Simulation summary

Compound	Symmetry	Case	Method	Result
PtCr<sub>2</sub>WC	#123	(001) biaxial strain, ε = +1%	rMGGAC	mean density of states in a window of roughly ±0.4 eV centred on E<sub>F</sub> 0.621 states/eV per atom; highest spin magnetic moment among all atomic sites 2.386 μB
Ni<sub>4</sub>SrP<sub>2</sub>	#136	-	vdW-DF-cx	mean density of states in a window of roughly ±0.4 eV centred on E<sub>F</sub> 0.750 states/eV per atom
AlCuPt<sub>2</sub>	#123	substitutional In impurity at the Cu site (In<sub>Cu</sub>), x_In = 25%	r2SCAN	mean density of states in a window of roughly ±0.4 eV centred on E<sub>F</sub> 0.230 states/eV per atom
Ti<sub>2</sub>MgO<sub>4</sub> spinel	#227	uniaxial [001] strain of +1%	r2SCAN+rVV10	mean density of states in a window of roughly ±0.4 eV centred on E<sub>F</sub> 0.591 states/eV per atom
SrPtGa3	I4mm	-	HISS	mean density of states in a window of roughly ±0.4 eV centred on E<sub>F</sub> 0.343 states/eV per atom
Al<sub>3</sub>NbTi<sub>2</sub>	#65	substitutional In impurity at the Al site (In<sub>Al</sub>) (next to 4 Al, 2 Nb and 6 Ti), 1 out of 18	r2SCAN	mean density of states in a window of roughly ±0.4 eV centred on E<sub>F</sub> 0.617 states/eV per atom
Ga<sub>6</sub>Au<sub>6</sub>Ni<sub>2</sub>Co	#146	-	PBEsol	mean density of states in a window of roughly ±0.4 eV centred on E<sub>F</sub> 0.501 states/eV per atom; alloy formation enthalpy from the P3m1 parent compounds CoAu<sub>2</sub>Ga<sub>2</sub> and NiAu<sub>2</sub>Ga<sub>2</sub> -1.150 meV/atom
SnCuAu<sub>2</sub>	#160	substitutional Zn impurity at the Au site (Zn<sub>Au</sub>) (11-fold site), x_Zn = 6.25%	r2SCAN	mean density of states in a window of roughly ±0.4 eV centred on E<sub>F</sub> 0.314 states/eV per atom
GeSi<sub>3</sub>C<sub>3</sub>Sn	#156	-	HSE06	mean density of states in a window of roughly ±0.4 eV centred on E<sub>F</sub> 0.084 states/eV per atom
Pd<sub>4</sub>ScCa<sub>2</sub>Ge<sub>3</sub>	#115	substitutional Sb impurity at the Ge site (Sb<sub>Ge</sub>) (8-fold site), x_Sb = 6.67%	HSE06	mean density of states in a window of roughly ±0.4 eV centred on E<sub>F</sub> 0.402 states/eV per atom
Zn<sub>4</sub>Ba<sub>4</sub>N	#139	substitutional K impurity at the Ba site (K<sub>Ba</sub>), 1 out of 16	r2SCAN+SOC	mean density of states in a window of roughly ±0.4 eV centred on E<sub>F</sub> 0.685 states/eV per atom
ordered Sc<sub>2</sub>P<sub>0.5</sub>As<sub>0.5</sub>Bi	#10	neutral Bi antisite on the As site (Bi<sub>As</sub>), 32 atoms per supercell	PBEsol	mean density of states in a window of roughly ±0.4 eV centred on E<sub>F</sub> 0.388 states/eV per atom